Computed values

Crystal & Symmetry & Theory & Result \\
\hline
Mn3SnN & P-4m2, tetragonal & MACE-MPA-0 (machine-learned potential) & unit cell volume 62.38 Å³; number of atoms in the cell 5 \\
Mn2Cm3Sb3O14 & R-3m, rhombohedral & r2SCAN+U & unit cell volume (hexagonal axes, 66 atoms) 854.7 Å³ \\